Mn3Fe5 in Pmm2
functional: r²SCAN
DOS at the Fermi level: 0.84 per eV per atom